Simulation summary

[r2SCAN] hexagonal Ti5GaSb3 (#193): unscreened plasma energy of free electrons = 2.05 eV, least unscreened plasma energy over polarisations = 1.98 eV, lowest plasmon = 17.79 eV, sunlight absorbed by an opaque piece = 45 %, daylight through a 10 nm film = 28 %, width of hyperbolic range = 0.00 eV
[r2SCAN] hexagonal WC (P-6m2): unscreened plasma energy of free electrons = 3.14 eV, sunlight absorbed by an opaque piece = 57 %, daylight through a 10 nm film = 27 %, width of hyperbolic range = 0.00 eV, mean interband ε2 from 800 to 2500 nm = 5.7
[r2SCAN] ScZrIrPd (F-43m): unscreened plasma energy of free electrons = 4.79 eV, lowest plasmon = 12.43 eV, plasmonic quality −ε1/ε2 at 633 nm = 0.49, sunlight absorbed by an opaque piece = 42 %, daylight through a 10 nm film = 45 %, mean interband ε2 from 800 to 2500 nm = 35
[r²SCAN+rVV10] monoclinic Sc4BiSb2Te (#10): unscreened plasma energy of free electrons = 3.39 eV, lowest plasmon = 15.86 eV, sunlight absorbed by an opaque piece = 59 %, daylight through a 10 nm film = 32 %, width of hyperbolic range = 0.00 eV, mean interband ε2 from 800 to 2500 nm = 9.4
[r2SCAN] tetragonal YAuSb2 (#129): unscreened plasma energy of free electrons = 4.80 eV, least unscreened plasma energy over polarisations = 2.68 eV, lowest plasmon = 14.24 eV, sunlight absorbed by an opaque piece = 41 %, daylight through a 10 nm film = 18 %, width of hyperbolic range = 0.05 eV
[r2SCAN] orthorhombic NbCo (#62): unscreened plasma energy of free electrons = 2.11 eV, least unscreened plasma energy over polarisations = 1.75 eV, lowest plasmon = 17.28 eV, sunlight absorbed by an opaque piece = 39 %, daylight through a 10 nm film = 13 %, width of hyperbolic range = 0.00 eV
[r²SCAN+rVV10] tetragonal Ag2AuSiSe4 (#121): unscreened plasma energy of free electrons = 2.18 eV, least unscreened plasma energy over polarisations = 1.85 eV, lowest plasmon = 1.36 eV, width of clear window above plasmon = 0.00 eV, sunlight absorbed by an opaque piece = 72 %, daylight through a 10 nm film = 63 %
[r2SCAN] monoclinic Ca2Ir (#12): unscreened plasma energy of free electrons = 2.64 eV, least unscreened plasma energy over polarisations = 1.97 eV, lowest plasmon = 9.63 eV, sunlight absorbed by an opaque piece = 51 %, daylight through a 10 nm film = 37 %, width of hyperbolic range = 0.00 eV
[r2SCAN] monoclinic Pt2Ge5 (#15): unscreened plasma energy of free electrons = 3.43 eV, least unscreened plasma energy over polarisations = 2.23 eV, lowest plasmon = 18.14 eV, sunlight absorbed by an opaque piece = 41 %, daylight through a 10 nm film = 15 %, width of hyperbolic range = 0.00 eV
[r2SCAN] tetragonal Nb5AlP2 (#140): unscreened plasma energy of free electrons = 4.01 eV, least unscreened plasma energy over polarisations = 3.86 eV, lowest plasmon = 20.53 eV, sunlight absorbed by an opaque piece = 42 %, daylight through a 10 nm film = 21 %, width of hyperbolic range = 0.00 eV
[r2SCAN] hexagonal Hf5Sn3Se (#193): unscreened plasma energy of free electrons = 2.47 eV, least unscreened plasma energy over polarisations = 2.11 eV, lowest plasmon = 17.73 eV, sunlight absorbed by an opaque piece = 48 %, daylight through a 10 nm film = 25 %, width of hyperbolic range = 0.00 eV
[r2SCAN] hexagonal Hf2RuGa3 (#194): unscreened plasma energy of free electrons = 2.79 eV, least unscreened plasma energy over polarisations = 2.23 eV, lowest plasmon = 17.81 eV, sunlight absorbed by an opaque piece = 47 %, daylight through a 10 nm film = 23 %, width of hyperbolic range = 0.00 eV
[r2SCAN] orthorhombic Ti6Fe5Ru (#71): unscreened plasma energy of free electrons = 3.68 eV, least unscreened plasma energy over polarisations = 3.46 eV, lowest plasmon = 10.40 eV, sunlight absorbed by an opaque piece = 44 %, daylight through a 10 nm film = 11 %, width of hyperbolic range = 0.00 eV
[r2SCAN] tetragonal Mg2Pd9Au (#123): unscreened plasma energy of free electrons = 4.84 eV, least unscreened plasma energy over polarisations = 4.69 eV, plasmonic quality −ε1/ε2 at 633 nm = 0.60, sunlight absorbed by an opaque piece = 30 %, daylight through a 10 nm film = 27 %, width of hyperbolic range = 0.00 eV
[r2SCAN] monoclinic NbPd6Pt2 (#12): unscreened plasma energy of free electrons = 4.21 eV, least unscreened plasma energy over polarisations = 3.71 eV, lowest plasmon = 22.16 eV, plasmonic quality −ε1/ε2 at 633 nm = 0.23, sunlight absorbed by an opaque piece = 32 %, daylight through a 10 nm film = 13 %
[r2SCAN] trigonal Ca3Pd9AuB2 (#164): unscreened plasma energy of free electrons = 3.57 eV, least unscreened plasma energy over polarisations = 3.05 eV, plasmonic quality −ε1/ε2 at 633 nm = 0.17, sunlight absorbed by an opaque piece = 42 %, daylight through a 10 nm film = 24 %, width of hyperbolic range = 0.00 eV